Formula  Space group  Functional  Result
trigonal ZrMo3Se6Te2  P3m1, no. 156  rev-vdW-DF2  volume of the conventional unit cell 268.0 Å³; number of formula units Z 1
trigonal W4Cr2CN  P-3m1, no. 164  PET-OMat-S (machine-learned potential)  volume of the conventional unit cell (8 atoms) 102.2 Å³
orthorhombic Y2HfO5  Cmcm, no. 63  HSE06+D3  volume of the conventional unit cell (Z = 4) 484.8 Å³; volume per atom 15.15 Å³
hexagonal AgCl  P63mc, no. 186  WC  volume of the conventional unit cell 102.5 Å³; number of atoms in the cell 4; volume per atom 25.62 Å³
Pb2Sn2S2TeSe  Pmm2  PBE  volume of the conventional unit cell 480.9 Å³; number of atoms in the cell 16
Mg3SeTe2  I-4m2  LDA  volume of the conventional unit cell (12 atoms) 362.2 Å³
tetragonal Pb3HgSe4  P4/mmm, no. 123  HSE06  volume of the conventional unit cell 224.4 Å³; number of atoms in the cell 8
HfNbCN  P21/m  r2SCAN  volume of the conventional unit cell (Z = 2) 92.35 Å³
rhombohedral Ti4Ni3Ga  R-3m, no. 166  r2SCAN  volume of the conventional unit cell (hexagonal axes, 24 atoms) 335.5 Å³; volume per atom 13.98 Å³
tetragonal HfZr2C3  I4/mmm, no. 139  LDA  volume of the conventional unit cell (12 atoms) 147.6 Å³
tetragonal VPdAu  I4mm, no. 107  SevenNet-0 (machine-learned potential)  volume of the conventional unit cell 93.89 Å³; number of formula units Z 2; volume per atom 15.65 Å³
Ba3In2O5F2  I4/mmm  r2SCAN  volume of the conventional unit cell (Z = 2) 400.8 Å³
orthorhombic TmCoSi2  Cmcm, no. 63  r2SCAN  volume of the conventional unit cell 249.8 Å³; number of formula units Z 4; volume per atom 15.61 Å³
monoclinic Ge5Si3  Cm, no. 8  PET-MAD-S 1.6 (machine-learned potential)  volume of the conventional unit cell 348.1 Å³; number of formula units Z 2; volume per atom 21.76 Å³
cubic CaGd2Se4  Fd-3m, no. 227  r2SCAN  volume of the conventional unit cell 1758 Å³; number of atoms in the cell 56
tetragonal BaSrTa2O6  P4/mmm, no. 123  PET-OMat-S (machine-learned potential)  volume of the conventional unit cell 137.4 Å³; number of atoms in the cell 10
triclinic Cu2Se  P-1, no. 2  r2SCAN  volume of the conventional unit cell (Z = 6) 298.3 Å³
tetragonal MnCoTiSi2  I-4m2, no. 119  PBEsol  volume of the conventional unit cell (10 atoms) 129.2 Å³
periclase (MgO)  -  r2SCAN  volume of the conventional unit cell 74.32 Å³; number of atoms in the cell 8
orthorhombic CaSn4  Cmcm, no. 63  r2SCAN  volume of the conventional unit cell (20 atoms) 550.2 Å³
ZrRhGa  P-6m2  r2SCAN+SOC  volume of the conventional unit cell (Z = 1) 50.52 Å³; volume per atom 16.84 Å³
monoclinic Cu2B2S3Se  Pc, no. 7  AM05+U  volume of the conventional unit cell (16 atoms) 231.7 Å³
monoclinic FeO4  C2/c, no. 15  rev-vdW-DF2  volume of the conventional unit cell (20 atoms) 264.0 Å³
hexagonal LaYMg6  P-6m2, no. 187  r2SCAN  volume of the conventional unit cell (8 atoms) 209.9 Å³